Computed values

crystal & space group & functional & result \\
\hline
Ba2ZrSnO6 & P4/mmm & MACE-MPA-0 (machine-learned potential) & unit cell volume (10 atoms) 150.4 Å³ \\
Li2Pd3SeO8 & R-3m & SevenNet-l3i5 (machine-learned potential) & unit-cell volume (hexagonal axes, 42 atoms) 507.2 Å³ \\
BiAl10InBa10 & Pmm2 & MACE-MPA-0 (machine-learned potential) & volume of the conventional unit cell 722.4 Å³; number of atoms in the cell 22 \\
NbLiN2 & Fdd2 & r2SCAN meta-GGA & volume of the unit cell (32 atoms) 325.1 Å³; volume per atom 10.16 Å³ \\
ordered AlSe0.5S0.5 & P2/m & HSE06+D3 & volume of the unit cell 190.6 Å³; number of atoms in the cell 8; volume per atom 23.82 Å³ \\
GaFe2 & Cmmm & DFT (PBEsol) & cell volume 72.34 Å³; number of formula units Z 2 \\
GaCuW2 & Pmmm & HSE06 hybrid DFT & conventional cell volume (Z = 1) 58.19 Å³ \\
Lu5ScN6 & C2/m & r2SCAN meta-GGA & unit cell volume (24 atoms) 311.3 Å³ \\